formula, symmetry, system, theory, remark, result
rhombohedral Mg2S8Sc3Ti, R-3m, -, r²SCAN, -, B/G ratio 2.71; longitudinal wave speed c_L 6.50 km s⁻¹; S-wave velocity V_S 3.23 km s⁻¹; mean sound velocity v_m 3.63 km s⁻¹; characteristic Debye temperature Θ 390 K; κ_min 0.94 W/(m K)
Na3FeSiO4(BO3), P21/m, -, r2SCAN+U, -, net magnetization 0.0 μ_B/atom
monoclinic Cs3Na2O18Ti8, Pm, -, r²SCAN, -, modulus of rigidity 23 GPa; modulus of elasticity 63 GPa
MgMoRh6, P4/mmm, -, r²SCAN, "metallic, and in good metals electrons carry most of the heat", B/G ratio 1.78; longitudinal wave speed c_L 6.18 km s⁻¹; S-wave velocity V_S 3.50 km s⁻¹; mean sound velocity v_m 3.89 km s⁻¹; characteristic Debye temperature Θ 480 K; κ_min 1.3 W/(m K)
tetragonal Ga2HfY2, P4/mbm, -, PET-OMAD-S (machine-learned potential), -, lowest Γ-point phonon frequency excluding acoustic modes (imaginary reported as negative) 61.89 1/cm
monoclinic Ga2S2Te, Cc, "F dopant on a S site, site at 0.19 0.09 0.61, multiplicity 4, Wyckoff letter a", r2SCAN+rVV10 with HSE06 band edges, -, transition level ε(+/−) measured from the VBM 1.56 eV; transition level ε(+/−) measured down from the CBM 0.96 eV
BPI3Br3, Pnma, -, r2SCAN+rVV10, -, mean atomic volume 33 Å³ per atom
C15H15NO8, P-1, "F on O's site, site 2i at 0.05 0.11 0.1, in equilibrium with the phases into which the crystal would decompose", r2SCAN+rVV10 with HSE06 band edges, -, ΔE_f(q = +1) with the Fermi energy at the VBM 0.21 eV; ΔE_f(q = 0) with the Fermi energy at the VBM 1.54 eV
CaCrF4, I4/mcm, -, r2SCAN+U, -, Curie point 9.9 K; magnetic transition temperature from mean-field theory (MFT) 17 K; paramagnetic Curie temperature θ_p 17 K; spin wave (SW) bandwidth W_SW 4.5 meV; spin wave stiffness D 3.8 meV Å²; micromagnetic exchange stiffness 0.08 pJ/m
orthorhombic B4CrSc, Pbam, -, r²SCAN, -, "maximum spin moment within an atomic sphere 1.43 Bohr magnetons; altermagnetic stabilisation energy, min E_other − min E_AM -155 meV per magnetic atom"
monoclinic AlBr7Se, Pc, -, r2SCAN+rVV10 shifted to the HSE06 gap, -, long-wavelength refractive index 2.10; high-frequency dielectric constant 4.43; index of refraction n for 589 nm light 2.27; birefringence in the long-wavelength limit 0.108; Δn(589 nm) 0.134; Abbe no. 7.5
monoclinic O2SSeTe2, Pm, -, r²SCAN, -, calculated smallest valence-to-conduction band gap at the same k-point 1.940 eV